DFT results

| compound | symmetry | method | remark | result | expt. |
|---|---|---|---|---|---|
| Ba3 In2 O16 P4 | P21/c | HSE | - | calculated lowest direct bandgap 5.89 eV; calculated band gap with SOC 5.89 eV | - |
| Ba2HfSnO6 (barium hafnium tin oxide) | Fm-3m | HSE | - | calculated lowest direct bandgap 5.91 eV; calculated band gap with SOC 5.91 eV; ρ 7.78 g/cm³; energy above the convex hull of competing phases -8 meV atom⁻¹ | - |
| Ga1 P1 Se4 | P21/c | HSE | - | calculated lowest direct bandgap 2.21 eV; calculated band gap with SOC 2.18 eV | - |
| C16H28Cu4I4N4O2S2 | P-1 | HSE | - | calculated lowest direct bandgap 4.15 eV; calculated band gap with SOC 4.06 eV; calculated direct gap Eg,dir with spin-orbit coupling included 4.06 eV | - |
| Li2IrO4 (lithium iridium oxide) | C2/m | HSE | - | calculated lowest direct bandgap 1.09 eV | - |
| Au1 Rb1 S1 Se2 | C2/c | HSE | - | calculated lowest direct bandgap 2.31 eV; calculated band gap with SOC 2.09 eV; calculated direct gap Eg,dir with spin-orbit coupling included 2.27 eV | - |
| barium disulfide | P63/mmc | HSE06+D3 | - | calculated lowest direct bandgap 3.16 eV; ρ 3.42 g/cm³; energy above the convex hull of competing phases 205 meV atom⁻¹ | BaS2 (YbS2 type, C2/c): density 3.84 g/cm³ (single crystal, X-ray density, X-ray diffraction) |
| Li3LaSm2Se6 (lithium lanthanum samarium selenide) | C2/m | HSE | 4f levels left out | calculated lowest direct bandgap 2.78 eV | - |
| Tl2SrMnCl6 (thallium strontium manganese chloride) | R-3 | HSE | - | calculated lowest direct bandgap 5.09 eV; calculated band gap with SOC 4.73 eV | - |
| Pb2ReO5 (lead rhenium oxide) | P2/c | HSE | - | calculated lowest direct bandgap 1.27 eV | - |
| cobalt phosphoselenide | Pca21 | HSE | - | calculated lowest direct bandgap 2.11 eV; calculated band gap with SOC 1.68 eV | - |
| Mg2MnN2 (magnesium manganese nitride) | Ibca | HSE | - | calculated lowest direct bandgap 2.09 eV | - |
| Hf6In2S (hafnium indium sulfide) | Fm-3m | r²SCAN | - | calculated lowest direct bandgap 0.21 eV; calculated band gap with SOC 0.14 eV | - |
| Na5NbO5 (sodium niobium oxide) | C2/c | HSE | - | calculated lowest direct bandgap 4.18 eV | - |
| Rb3Y2PuSe6 | C2/m | HSE | - | calculated lowest direct bandgap 2.78 eV | - |
| C38H30S2 | P-1 | HSE | - | calculated lowest direct bandgap 1.55 eV; calculated band gap with SOC 1.55 eV | - |
| La2WN4 (lanthanum tungsten nitride) | Fddd | r²SCAN | - | calculated lowest direct bandgap 1.99 eV; calculated band gap with SOC 1.86 eV | - |
| K3AgNp2S6 (potassium silver neptunium sulfide) | C2/m | HSE | - | calculated lowest direct bandgap 2.15 eV | - |
| As2 Cs2 Se9 Sn1 | P21 | HSE | - | calculated lowest direct bandgap 1.56 eV; calculated band gap with SOC 1.42 eV; calculated direct gap Eg,dir with spin-orbit coupling included 1.55 eV | As2 Cs2 Se9 Sn1 (monoclinic): band gap 1.45 eV |
| Fr2GdAgCl6 (francium gadolinium silver chloride) | Fm-3m | HSE | - | calculated lowest direct bandgap 5.43 eV; calculated band gap with SOC 4.96 eV | - |
| CoPtTaO6 (cobalt platinum tantalum oxide) | P42nm | HSE | - | calculated lowest direct bandgap 2.85 eV; calculated band gap with SOC 2.66 eV | - |
| C16H17IN2O3 | P-1 | HSE | - | calculated lowest direct bandgap 4.19 eV; calculated band gap with SOC 4.16 eV; calculated direct gap Eg,dir with spin-orbit coupling included 4.16 eV | - |
| Na2ZrS3 (sodium zirconium sulfide) | C2/m | HSE | - | calculated lowest direct bandgap 2.86 eV; calculated band gap with SOC 2.68 eV | - |
| LiMg2AlS4 (lithium magnesium aluminum sulfide) | I-42m | HSE | - | calculated lowest direct bandgap 4.74 eV | - |